DFT results

| crystal | symmetry | system | method | remark | result |
|---|---|---|---|---|---|
| X2-Y₂SiO₅ | - | magnesium incorporated on the yttrium sublattice, 8f site, fractional coordinates 0.14, 0.12, 0.84 | r2SCAN with HSE06 band edges | further charges may be stable | free-to-bound emission linewidth at room temperature (electron capture in charge state 0) 0.75 eV |
| Si3B4O12 | P1 | - | r2SCAN+rVV10 | - | G 18.5 GPa; Young's modulus of elasticity 44 GPa |
| alpha-SnO | P4/nmm | native tin interstitial, at the defect's most favorable μ limit | r2SCAN+rVV10 with HSE06 band edges | further charges may be stable | defect formation energy E^f for a mid-gap Fermi level 4.36 eV |
| Sc4AsPSe2 | P2/m | - | r²SCAN | - | interband part of Im ε(ω) at a photon energy of 3 eV 7.9; interband part of Im ε(ω) at a photon energy of 5 eV 9.9 |